Computed values

Mg5In5Sn2 [#12] was studied in r²SCAN, where its electrons per atom (filled shells, In 5s) equals 1.4, its band centre from the Fermi level (filled shells, In 5s) equals -5.09 eV, its electrons per atom (filled shells, In 5p) equals 2.4, its band centre from the Fermi level (filled shells, In 5p) equals -3.34 eV, its electrons per atom (filled shells, Sn 5s) equals 1.7 and its band centre from the Fermi level (filled shells, Sn 5s) equals -7.00 eV.
Within r²SCAN+U, MnInO3 [P21/m] is found to have an electrons per atom (filled shells, Mn 3d) of 4.9, a band centre from the valence band top (filled shells, Mn 3d) of -3.14 eV, an electrons per atom (filled shells, In 5s) of 0.6, a band centre from the valence band top (filled shells, In 5s) of -5.20 eV, an electrons per atom (filled shells, In 5p) of 0.7 and a band centre from the valence band top (filled shells, In 5p) of -3.58 eV.
Ac5GaTe8 [#82] was studied in r²SCAN+rVV10, where its electrons per atom (filled shells, Te 5s) equals 1.6, its band centre from the valence band top (filled shells, Te 5s) equals -10.30 eV, its electrons per atom (filled shells, Te 5p) equals 4.4 and its band centre from the valence band top (filled shells, Te 5p) equals -1.95 eV.
Cu6Zn5Al [#65] was studied in r²SCAN, where its electrons per atom (filled shells, Cu 3d) equals 9.8, its band centre from the Fermi level (filled shells, Cu 3d) equals -3.59 eV, its electrons per atom (filled shells, Zn 3d) equals 10, its band centre from the Fermi level (filled shells, Zn 3d) equals -7.81 eV, its electrons per atom (filled shells, Al 3p) equals 3.2 and its band centre from the Fermi level (filled shells, Al 3p) equals -4.11 eV.